First-principles data

NaCr(CO3)(SO4) [P21] was studied in r²SCAN+U, where its average electron effective mass equals 3.20 mₑ.
Within r²SCAN+rVV10, TlNdP2S7 [P2_1/c] is found to have an average electron effective mass of 2.40 mₑ.
HfSn2SiO8 [Pmmm] was studied in r2SCAN, where its average electron effective mass equals 0.31 mₑ.
SrYAuTe3 (strontium yttrium gold telluride) [Cmcm] was studied in r²SCAN+rVV10, where its average electron effective mass equals 0.76 mₑ.
Within r²SCAN+rVV10, PSI [P2_12_12_1] is found to have an average electron effective mass of 2.10 mₑ.
CaAlGaPo4 [I222] was studied in HISS, where its average electron effective mass equals 0.21 mₑ.
Within r²SCAN+rVV10, W(BO3)2 [C2/m] is found to have an average electron effective mass of 0.86 mₑ.
Within LDA, Rb2TeSe2 [Cmc21] is found to have an average electron effective mass of 0.59 mₑ.
CdMgSeTe [R3m] was studied in SG4, where its average electron effective mass equals 0.12 mₑ.
Within HSE06, Zn3Se2O [Cmc2_1] is found to have an average electron effective mass of 0.15 mₑ.
Fr2PtH2 (francium platinum hydride) [I4/mmm] was studied in vdW-DF2, where its average electron effective mass equals 0.34 mₑ.
Within PBEsol+D3(BJ), ordered GaSe0.75S0.25 [Cm] (shear strain of +2.25% between the [010] and [100] directions) is found to have an average electron effective mass of 0.14 mₑ.
PbSbNO2 [Ima2] was studied in PBEsol (remark: doubtful: the gap is so narrow that the bands may be inverted), where its average electron effective mass equals 1.21 mₑ.
the Ta-Nb-Ni-Ga compound Ta3NbNi4Ga4 [P-43m] was studied in r2SCAN, where its average electron effective mass equals 0.42 mₑ.
Within rev-vdW-DF2, an atomically thin sheet of BiTeCl [P6_3mc] (layer count 1) is found to have an average electron effective mass of 0.15 mₑ.
SrCd2ZnF8 (strontium cadmium zinc fluoride) [P-1] was studied in r2SCAN, where its average electron effective mass equals 0.49 mₑ.